First-principles data

YHg3 (P63/mmc) by PBEsol with spin–orbit coupling => critical temperature T<sub>c</sub> (Coulomb pseudopotential μ* = 0.10) 1.8 K, critical temperature T<sub>c</sub> (Coulomb pseudopotential μ* = 0.16) 0.80 K